Pt2NiGe3 (space group #160); PET-OMat-S (machine-learned potential); lowest optical phonon at the zone centre (negative if imaginary) 42.15 cm⁻¹
CrIr3 (space group Pm-3m); vdW-DF; lowest optical phonon at the zone centre (negative if imaginary) 113.8 cm⁻¹
TaMo6 (space group #166), +1% biaxial strain in the (0001) plane; MACE-MPA-0 (machine-learned potential); lowest optical phonon at the zone centre (negative if imaginary) 146.3 cm⁻¹
Ca3SnTe4 (space group I-42m); GGA-PBEsol; lowest optical phonon at the zone centre (negative if imaginary) 29.04 cm⁻¹